TPSS predicts that cubic Na₂SnCl₆ (sodium tin chloride) (space group Fm3̄m, No. 225) has a cell volume (Z = 4) of 1004 Å³ and a volume per atom of 27.89 Å³.